RaNiCm₂O₅ in Immm | r2SCAN+U | energy above the ground-state hull 0.0 meV atom⁻¹ | theoretical density 10.65 g/cm³ | net magnetisation 0.00 μB per formula unit | heat of formation with spin-orbit effects included -2.892 eV atom⁻¹
SnSi₂Se₆ in C2/c | HSE06 | theoretical minimum direct energy gap 2.15 eV | theoretical Eg (with SOC) 2.03 eV | theoretical minimum direct band gap with spin-orbit coupling 2.06 eV
Y₃Cu₂In in P4/mmm | r2SCAN | ħω_p (intraband, unscreened) 4.01 eV | minimum Drude plasma frequency over polarization directions 3.74 eV | ħω of the lowest plasmon 12.20 eV | total solar absorptance of an opaque surface 46 % | visible transmittance T_vis at a film thickness of 10 nm 32 % | hyperbolic bandwidth 0.00 eV
cubic HfO₂ (111) with an Ag₂F (011̄1) overlayer | r2SCAN+rVV10 with HSE06 band edges (remark: this method failed a lab check: a barrier's change between two metals on one substrate) | electron barrier height 2.74 eV | hole barrier height 2.69 eV
CsCuO (100)/tetragonal HfO₂ (100) heterointerface, coincidence cell 3 | r2SCAN+rVV10 with HSE06 band edges | valence band discontinuity ΔEv (positive if higher in the film) 2.88 eV | conduction band discontinuity ΔEc (positive if higher in the film) -1.24 eV
RhCu₃Ag in Cm | optB88-vdW | DOS near EF (about ±0.4 eV) 0.634 states/eV per atom | ΔE_mix vs. I4/m RhCu₄ and I4/m RhAg₄ 59.32 meV atom⁻¹
Sr2YBiO6 in R-3 | r2SCAN shifted to the HSE06 gap | RI at 589 nm (polarization ⊥ c) 2.02 | index of refraction along c at a wavelength of 589 nm 2.00
Sc₂Fe₁₂P₇ in Pm | r2SCAN | enthalpy of formation -0.56 eV atom⁻¹
Ca₃Al₂Ge₂ in Immm | HSE06 + SOC | Sa (undoped, 300 K) -5 uV/K | Sa (undoped, 600 K) -11 uV/K | Sa (undoped, 900 K) -16 uV/K | intrinsic Seebeck coefficient along the b axis at 900 K 12 uV/K
Mo₂SeS₃ in P3m1 | r2SCAN+rVV10 | root-mean-square displacement of Mo along one axis at 0 K 0.031 Å | root-mean-square displacement of Se along one axis at 0 K 0.037 Å | root-mean-square displacement of S along one axis at 0 K 0.045 Å
(010) HgCdSe₂ surface in Pmn2₁, a half layer of HgSe termination above HgSe and, on the other side, a half layer of HgSe termination above CdSe | r2SCAN+rVV10 | mean surface energy γ 0.41 J/m^2 | mean surface stress (fxx + fyy)/2 (tension positive) 0.2 N/m
BaSrCl4 in R-3m | PBEsol | direction-averaged hole mass mh (harmonic mean) 1.165 m0 | VRH shear modulus G 13.54 GPa | Young's modulus (Voigt–Reuss–Hill average) 36.05 GPa | elastic tensor component C11 52.03 GPa | elastic tensor component C12 26.07 GPa | elastic tensor component C13 28.58 GPa
Y2Te5O13 in P-1 | r2SCAN+rVV10 | stiffness coefficient c44 23.5 GPa | stiffness coefficient c55 36.1 GPa | stiffness coefficient c66 26.5 GPa | stiffness coefficient c14 6.5 GPa | stiffness coefficient c15 -0.9 GPa | stiffness coefficient c16 1.8 GPa
2H-WSe2 in P63/mmc, W vacancy | HSE06 | transition level ε(0/1−) measured from the VBM 0.52 eV | transition level ε(0/1−) measured down from the CBM 1.00 eV | transition level ε(1−/2−) measured from the VBM 1.07 eV | transition level ε(1−/2−) measured down from the CBM 0.45 eV
ScNiCuIn in F-43m | r2SCAN | ωp 4.82 eV | rms band velocity at the Fermi level 4.95 ×10⁵ m/s | ρ0λ product 10.8 ×10⁻¹⁶ Ω m²
Ca₇NiIr₂O₁₂ in R32 | r2SCAN+U | root-mean-square displacement of Ca along one axis at 298 K 0.082 Å | root-mean-square displacement of Ni along one axis at 298 K 0.094 Å | root-mean-square displacement of Ir along one axis at 298 K 0.058 Å | root-mean-square displacement of O along one axis at 298 K 0.092 Å
Ga₂AsSb (110) covered by Ta₂Co | r2SCAN | areal energy density of the interface 0.75 J/m^2
KAgO in I4/mmm | r2SCAN | electric field gradient Vzz at O -8.53 ×10²¹ V/m² | (Vxx − Vyy)/Vzz at the O site 0.03 | O NQCC (absolute value) 5.28 MHz | highest-frequency O NQR line 1.58 MHz
Zr₂Ag in I4/mmm | PBE | enthalpy of formation -0.12 eV atom⁻¹
Mn₄(P₄O₁₃)(PO₄)(P₂O₇) in P1̄ | r2SCAN+U | ratio of bulk to shear moduli (K/G) 1.79 | compressional wave velocity 6.37 km s⁻¹ | transverse sound velocity 3.61 km s⁻¹ | average acoustic velocity 4.01 km s⁻¹ | Debye temperature TD 516 K | theoretical minimum κL 1.4 W/m·K
Tl₃Pu₂SnTe₆ in C2/m | r2SCAN+rVV10 | enthalpy of formation -0.78 eV atom⁻¹
(101̄0) ZrIr₃B₄ surface in P6₃/m, Ir termination above B | r2SCAN | vacuum work function 5.10 eV
Y₆NiPt in Pmc2₁ | r2SCAN | electric field gradient Vzz at Ni 6.61 ×10²¹ V/m² | (Vxx − Vyy)/Vzz at the Ni site 0.56 | Ni NQCC (absolute value) 25.9 MHz | highest-frequency Ni NQR line 13.6 MHz
Cs₂PuCl₄ in I4/mmm | r2SCAN+U | unsigned on-site spin magnetic moment (Pu, w/ SOC) 5.24 μ_B | total spin moment (SOC included) 5.88 μB per formula unit
I4/mmm Rb2HgO2(001) on Fd-3m Ge(110), fit 3 | r2SCAN+rVV10 with HSE06 band edges | valence band discontinuity ΔEv (positive if higher in the film) -0.830 eV | conduction band discontinuity ΔEc (positive if higher in the film) 1.89 eV
chalcopyrite CuAlSe₂ in I4̄2d, Si at the Al position (Si_Al) | HSE06 (remark: further charges may be stable) | transition level ε(1+/1−) measured from the VBM 1.81 eV | transition level ε(1+/1−) measured down from the CBM 0.47 eV
MoAlSi in P3₂12 | r2SCAN | imaginary dielectric function ε2 (interband only) at 3 eV 15 | imaginary dielectric function ε2 (interband only) at 5 eV 18
Cu (001)/Ti-terminated Ti₅Si₃ (0001) (Mn5Si3 structure) interface | r2SCAN+rVV10 | W_sep 3.53 J/m^2 | work of adhesion (capped at twice the metal surface energy) 3.53 J/m^2 | angle of contact 42 ° | vertical distance across the interface 0.87 Å
Sr₃Pd₈Zn in R3m | r2SCAN | colour parameter L* 78 | colour parameter a* 3 | b* 3 | CIELAB chroma C* 5
orthorhombic LaTiO3 in Pnma | r2SCAN+U | n(O 2p) per atom summed over filled states 4.9 | oxygen 2p band centre (filled states only, valence band top at zero) -4.86 eV
W₂Cu₃Ga₈ in I4̄3d | r2SCAN | W 5d partial density of states at the Fermi level per eV per W atom 0.42 | Cu 3d partial density of states at the Fermi level per eV per Cu atom 0.063 | Ga 4s partial density of states at the Fermi level per eV per Ga atom 0.017 | Ga 4p partial density of states at the Fermi level per eV per Ga atom 0.21
LaRh₂Sn in R3̄m | r2SCAN | reflectance dip wavelength 740 nm | dip reflectivity R_dip 49 %